Simulation summary

Ta5GeB2 [I4/mcm] by r²SCAN → conventional cell volume 453.4 Å³, number of atoms in the cell 32, volume per atom 14.17 Å³